DFT results

| Crystal | Symmetry | Functional | Result |
|---|---|---|---|
| Ta$_2$BaRb$_2$O$_7$ | I4/mmm | DFT-r2SCAN | volume of the unit cell (Z = 2) 369.6 Å³ |
| AlAgTa | P4/nmm | DFT-r2SCAN | unit cell volume 201.4 Å³; number of atoms in the cell 12; volume per atom 16.78 Å³ |
| MnGdSi | P4/nmm | PET-OMat-S (machine-learned potential) | unit cell volume 111.4 Å³; number of formula units Z 2 |
| GaBAsBi | R3m | r²SCAN+rVV10 | unit cell volume (hexagonal axes) 249.7 Å³; number of atoms in the cell 12 |
| In$_4$Mg$_7$ | P-6m2 | DFT-r2SCAN | unit cell volume (Z = 1) 257.4 Å³ |
| Sc4Pd3PtBi4 | P-43m | PET-OMat-S (machine-learned potential) | unit cell volume 277.6 Å³; number of formula units Z 1 |
| Ru3AgCo3 | R3m | PET-OMat-S (machine-learned potential) | unit-cell volume (hexagonal axes) 277.9 Å³; number of atoms in the cell 21 |
| PtCoSi$_2$ | Pmc2$_1$ | DFT-HSE06 | unit cell volume (8 atoms) 104.0 Å³ |
| Ag6InAl | R-3 | DFT-r2SCAN | unit-cell volume (hexagonal axes, 24 atoms) 436.9 Å³ |
| W$_5$NbTa$_2$ | Pmm2 | DFT-HSE06 | volume of the unit cell (Z = 1) 134.4 Å³ |
| NaCs$_2$Sb | P6$_3$/mmc | BEEF-vdW | volume of the conventional unit cell 395.5 Å³; number of formula units Z 2; volume per atom 49.44 Å³ |
| Cd$_4$SnSeTe$_4$ | Fmmm | PET-MAD-S 1.6 (machine-learned potential) | unit cell volume 1117 Å³; number of formula units Z 4 |
| tungsten monocarbide | P6$_3$mc | DFT-r2SCAN | cell volume 50.13 Å³; number of atoms in the cell 4 |
| Ga$_3$RuCaLi | R3m | DFT-HSE06 | unit-cell volume (hexagonal axes, 18 atoms) 317.1 Å³ |
| cesium tetrafluoromanganate(II) | I4/mmm | N12 | volume of the conventional unit cell 271.4 Å³; number of formula units Z 2 |
| PtNi2 | P-3m1 | WC | cell volume 37.05 Å³; number of atoms in the cell 3; volume per atom 12.35 Å³ |
| copper(II) metasilicate | Cmcm | r²SCAN+U | unit cell volume 460.8 Å³; number of atoms in the cell 40 |
| BiSr$_2$SbO$_2$Te$_3$ | Cm | MACE-MPA-0+D3(BJ) (machine-learned potential) | conventional cell volume 482.2 Å³; number of atoms in the cell 18; volume per atom 26.79 Å³ |
| NbNO | I4$_1$md | DFT-PBE | volume of the conventional unit cell 160.5 Å³; number of formula units Z 4; volume per atom 13.38 Å³ |
| Cu$_2$Au$_4$Sc$_2$B | I4/mmm | DFT-HSE06 | unit cell volume 291.6 Å³; number of formula units Z 2 |
| Sc$_2$MgN | P6$_3$/mmc | DFT-r2SCAN | volume of the unit cell (8 atoms) 143.1 Å³ |
| ordered Sn$_{0.5}$Si$_{0.5}$ | I2$_1$2$_1$2$_1$ | DFT-PBE | cell volume V 441.1 Å³; number of atoms in the cell 16 |
| Sn3PbS4 | Pm-3m | DFT-PBEsol | volume of the conventional unit cell 193.4 Å³; number of formula units Z 1 |
| TaScPbCaO$_6$ | R3 | DFT-r2SCAN | conventional cell volume (hexagonal axes, Z = 3) 390.0 Å³ |
| Ti5C2N3 | R-3m | GFN1-xTB (tight binding) | unit-cell volume (hexagonal axes) 284.0 Å³; number of atoms in the cell 30 |
| RbF3 | R-3m | DFT-HSE06 | cell volume V (hexagonal axes, 12 atoms) 299.0 Å³; volume per atom 24.92 Å³ |
| ordered In$_{0.75}$Ga$_{0.25}$Se | Cm | PBE+D3(BJ) | unit cell volume (16 atoms) 446.4 Å³; volume per atom 27.90 Å³ |
| NbBiSr$_2$O$_6$ | P4/mmm | DFT-PBE | unit cell volume (Z = 1) 155.9 Å³; volume per atom 15.59 Å³ |
| FeOsO4 | P312 | r²SCAN+U | unit-cell volume (18 atoms) 185.2 Å³ |
| Ge$_3$SnO$_8$ | P2/m | DFT (LDA) | volume of the unit cell 118.1 Å³; number of formula units Z 1 |
| ScCsS$_2$ | P6$_3$/mmc | DFT-PBEsol | volume of the unit cell (Z = 2) 198.4 Å³ |
| ScAl2N3 | P3m1 | DFT-PBE | volume of the unit cell (6 atoms) 71.56 Å³ |